Computed values

Formula & Space group & Case & Theory & Remark & Result \\
\hline
monoclinic Ba$_{2}$CuCl$_{6}$ & P2$_{1}$/c & - & r2SCAN+U+rVV10 & - & saturation magnetization 0.048 T \\
ScZr3Ge2 & P-4m2 & - & r²SCAN & - & out-of-plane (c-axis) ρλ product 29.41 10⁻¹⁶ Ω m² \\
tetragonal WPt$_{3}$Cu$_{2}$ & P4/mmm & - & r²SCAN & - & Fermi-level DOS including spin-orbit effects 0.61 per eV per atom; E$_{coh}$ with spin-orbit coupling 5.35 eV atom⁻¹ \\
BaIn2(P2O7)2 & C2/c & at 300 K & r²SCAN & - & phonon thermal conductivity in the a direction inside one 100 nm grain 1.4 W/m·K; lattice contribution to the thermal conductivity along b within one grain of size 100 nm 0.80 W/m·K; lattice contribution to the thermal conductivity along c within one grain of size 100 nm 1.2 W/m·K \\
rhombohedral LaNiRhGa & R3m & - & r²SCAN & - & plasma frequency 3.86 eV; rms Fermi velocity ⟨v_F²⟩^(1/2) 4.55 ×10⁵ m/s; electrical resistivity times electron MFP 16.3 ×10⁻¹⁶ Ω m²; min. plasma freq. 2.93 eV; maximum Drude plasma frequency 4.25 eV; product of resistivity and electron mean free path along the most favourable axis 14.1 ×10⁻¹⁶ Ω m² \\
orthorhombic strontium tin oxide & Pnma & H in an interstitial position & HSE06 & - & (+1/0) CTL above the VBM 3.51 eV; (+1/0) CTL below the CBM 0.02 eV \\
orthorhombic UCu$_{2}$ & Cmcm & - & HSE06 & - & density of electronic states g(E) within roughly 0.2 eV on either side of the Fermi level 0.574 states/eV per atom; electron spin polarization in an energy window around E$_{F}$ 18.25 %; maximum site-projected spin moment 2.670 μB \\
PaS2Cl & Cmcm & - & r2SCAN+rVV10 & - & DOS-weighted average of E − E$_{VBM}$ over occupied Cl 3p states -4.17 eV \\
BP (110) on a BeF$_{2}$ (10$\bar{1}$1) substrate & - & - & r2SCAN+rVV10 & - & work of interfacial separation 0.55 J/m^2; shortest nearest-neighbour distance across the interface 1.56 Å; interface dipole barrier -0.33 eV \\
tetragonal SnSb$_{4}$O$_{12}$ & I4/mmm & - & r²SCAN & - & bulk modulus B 163 GPa \\
BeZn4S4Te & R3m & -3.6% uniaxial strain along [11-20] & PET-MAD-S 1.6 (machine-learned potential) & - & lowest optical-branch frequency at the BZ center (negative for an imaginary mode) 37.78 cm-1 \\
tetragonal Zr$_{2}$CrPd & P4/mmm & - & r2SCAN with spin–orbit coupling & - & m$_{orb}$(Cr) for M ∥ c -0.030 μB; m$_{orb}$(Pd) for M ∥ c 0.003 μB; m$_{orb}$(Cr) for M ∥ a -0.024 μB; m$_{orb}$(Pd) for M ∥ a -0.001 μB \\
triclinic C$_{9}$H$_{10}$Br$_{2}$N$_{2}$O$_{3}$ & P$\bar{1}$ & - & r2SCAN+rVV10 & - & 24 component of the elastic stiffness tensor in Voigt notation 6.8 GPa; 25 component of the elastic stiffness tensor in Voigt notation 2.7 GPa; 26 component of the elastic stiffness tensor in Voigt notation -1.2 GPa; 34 component of the elastic stiffness tensor in Voigt notation 0.5 GPa; 35 component of the elastic stiffness tensor in Voigt notation 2.2 GPa; 36 component of the elastic stiffness tensor in Voigt notation 1.5 GPa \\
triclinic Y$_{16}$CrMo$_{15}$O$_{48}$(011) surface & P$\bar{1}$ & - & r2SCAN+U & may be polar & E$_{surf}$ 1.91 J/m^2 \\
Ni2HfSnO6 & R3 & - & r2SCAN+U & - & calculated E$_{g}$ (direct) 3.64 eV; calculated band gap with SOC 3.57 eV \\
monoclinic LiLa(CN$_{2}$)$_{2}$ & P2$_{1}$/m & - & r²SCAN & - & bulk modulus B 82 GPa \\